Computed values

r²SCAN predicts that Ba$_{2}$RhCuGa$_{6}$ (No. 166) has a dip position in the reflection spectrum of 690 nm and a R at the reflectance dip of 54 %.
r²SCAN gives CrTiN (No. 129) a dip position in the reflection spectrum of 740 nm and a R at the reflectance dip of 43 %.